DFT results

Mg<sub>2</sub>ZrO<sub>3</sub> [No. 194]; DFT-r2SCAN; magnetic moment 0.00 μB per formula unit
Gd3ScO [Pm-3m]; LDA+U (remark: not the ground state); magnetic moment 21.84 μB per formula unit
Cs<sub>2</sub>AuTl<sub>2</sub>In<sub>3</sub>Ga [No. 44]; r²SCAN+rVV10; magnetic moment 0.00 μB per formula unit
Th2Ir6B [Fm-3m]; DFT-r2SCAN; magnetic moment 0.00 μB per formula unit
r-BS [R-3m]; vdW-DF-cx; magnetic moment 0.00 μB per formula unit
KNi<sub>3</sub>P<sub>2</sub> [No. 164]; DFT-r2SCAN; magnetic moment 0.00 μB per formula unit
Rh<sub>3</sub>Pt<sub>3</sub>Sn<sub>2</sub>Bi<sub>4</sub> [No. 12]; r²SCAN+rVV10; magnetic moment 0.00 μB per formula unit
Li<sub>17</sub>Zr<sub>9</sub>N<sub>18</sub> [No. 156]; DFT-r2SCAN; magnetic moment 0.00 μB per formula unit
CrPd<sub>2</sub>Au<sub>6</sub> [No. 12]; TM (remark: not the ground state); magnetic moment 3.99 μB per formula unit
Ni<sub>2</sub>InCrO<sub>5</sub> [No. 63]; PBE+U; magnetic moment 0.00 μB per formula unit
Zr<sub>3</sub>S<sub>4</sub> [No. 139]; r²SCAN+rVV10; magnetic moment 0.00 μB per formula unit
Nb<sub>4</sub>W<sub>2</sub>Mo<sub>3</sub> [No. 139]; DFT-r2SCAN; magnetic moment 0.00 μB per formula unit